First-principles data

crystal & symmetry & method & NN Ti–Ti separation [Å] & Sc–Ti nearest-neighbor distance [Å] \\
\hline
ScTi5 & #15 & r2SCAN & 2.63 & 2.73 \\